{"compound": "GeTa3C3Sn", "space_group": "Amm2", "method": "PET-OMat-S (machine-learned potential)", "unit cell volume (16 atoms) [Å³]": 275.0}
{"compound": "ZnAl2Te4", "space_group": "I-4", "method": "r2SCAN+rVV10", "unit cell volume [Å³]": 427.3, "number of atoms in the cell": 14}
{"compound": "ZrTiTa4O8N4", "space_group": "P-1", "method": "r2SCANh", "unit cell volume (36 atoms) [Å³]": 383.0, "volume per atom [Å³]": 10.64}
{"compound": "LuHfTaO6", "space_group": "Pca21", "method": "r2SCAN", "unit cell volume (Z = 4) [Å³]": 423.0, "volume per atom [Å³]": 11.75}
{"compound": "Ga2BAs3", "space_group": "P3m1", "method": "r2SCAN", "unit cell volume (Z = 1) [Å³]": 119.1}
{"compound": "Cr3TeBr4Cl3", "space_group": "P3m1", "method": "r2SCAN+rVV10", "unit cell volume [Å³]": 279.9, "number of formula units Z": 1}
{"compound": "W3V2C5", "space_group": "P-6m2", "method": "r2SCAN-L", "unit cell volume (10 atoms) [Å³]": 100.9}
{"compound": "Al4AsP3", "space_group": "P3m1", "method": "LDA", "unit cell volume (8 atoms) [Å³]": 164.8, "volume per atom [Å³]": 20.60}
{"compound": "rock-salt scandium phosphide", "method": "GAM", "unit cell volume (8 atoms) [Å³]": 148.0}
{"compound": "Fe2PtCo", "space_group": "Cmmm", "method": "PBEsol", "unit cell volume [Å³]": 97.85, "number of atoms in the cell": 8}
{"compound": "Sr2ZrTiO6", "space_group": "I4/m", "method": "rigid-ion Morse (force field)", "unit cell volume [Å³]": 261.9, "number of atoms in the cell": 20}
{"compound": "CaAgSCl", "space_group": "R-3m", "method": "HSE06+D3", "unit cell volume (hexagonal axes) [Å³]": 560.7, "number of atoms in the cell": 24}
{"compound": "hexagonal lanthanum(III) oxide", "method": "PBEsol", "unit cell volume [Å³]": 79.69, "number of atoms in the cell": 5, "volume per atom [Å³]": 15.94}
{"compound": "KLiMgO2", "space_group": "C2/m", "method": "r2SCAN+D4", "unit cell volume (Z = 4) [Å³]": 256.5}
{"compound": "LaLuO3", "space_group": "R-3", "method": "PBEsol", "unit cell volume (hexagonal axes) [Å³]": 456.4, "number of atoms in the cell": 30}
{"compound": "D03 triiron silicide", "method": "HSE06", "remark": "doubtful", "unit cell volume [Å³]": 191.6, "number of atoms in the cell": 16}
{"compound": "LuScIn4S8", "space_group": "C2/m", "method": "r2SCAN+SOC", "unit cell volume [Å³]": 669.1, "number of atoms in the cell": 28}
{"compound": "bismuth(III) phosphate (BiPO4)", "space_group": "P21/m", "method": "r2SCAN+rVV10", "unit cell volume (Z = 2) [Å³]": 159.2, "volume per atom [Å³]": 13.27}
{"compound": "La6YSe8", "space_group": "Fm-3m", "method": "LDA", "unit cell volume [Å³]": 1690, "number of formula units Z": 4, "volume per atom [Å³]": 28.16}
{"compound": "Fr3RbBrCl3", "space_group": "Amm2", "method": "PET-MAD-S 1.6 (machine-learned potential)", "unit cell volume (Z = 2) [Å³]": 713.7}
{"compound": "molybdenum mononitride (MoN)", "space_group": "F-43m", "method": "PBEsol", "unit cell volume (Z = 4) [Å³]": 97.64}
{"compound": "Zr4Ti5N10", "space_group": "P-1", "method": "r2SCAN", "unit cell volume [Å³]": 209.8, "number of atoms in the cell": 19}
{"compound": "Sb2TeI", "space_group": "R-3m", "method": "r2SCAN+rVV10", "unit cell volume (hexagonal axes) [Å³]": 862.1, "number of formula units Z": 6, "volume per atom [Å³]": 35.92}
{"compound": "NpSn2S4", "space_group": "Cmmm", "method": "r2SCAN+rVV10", "unit cell volume (14 atoms) [Å³]": 379.5}
{"compound": "BaSrScSbO6", "space_group": "F-43m", "method": "r2SCAN+D3(BJ)", "unit cell volume [Å³]": 535.4, "number of formula units Z": 4, "volume per atom [Å³]": 13.39}
{"compound": "SnTa2O6", "space_group": "C2/c", "method": "r2SCAN", "unit cell volume (Z = 4) [Å³]": 466.9}
{"compound": "Ta2V2CN", "space_group": "Imm2", "method": "PET-OMat-S (machine-learned potential)", "unit cell volume [Å³]": 151.8, "number of atoms in the cell": 12}
{"compound": "indium tantalate (InTaO4)", "space_group": "C2/m", "method": "r2SCAN+D3(BJ)", "unit cell volume (24 atoms) [Å³]": 339.8, "volume per atom [Å³]": 14.16}
{"compound": "Ti2SiGe", "space_group": "Pmmm", "method": "PBEsol", "unit cell volume [Å³]": 59.43, "number of formula units Z": 1, "volume per atom [Å³]": 14.86}
{"compound": "Sc2AlInO6", "space_group": "P21/c", "method": "r2SCAN+D3(BJ)", "unit cell volume [Å³]": 209.0, "number of formula units Z": 2}
{"compound": "Y3Ir", "space_group": "Cmcm", "method": "PET-MAD-S 1.6 (machine-learned potential)", "unit cell volume (Z = 4) [Å³]": 436.3}
{"compound": "CoPd4Ni2Cu", "space_group": "P4mm", "method": "PET-OMat-S (machine-learned potential)", "unit cell volume (Z = 1) [Å³]": 106.6}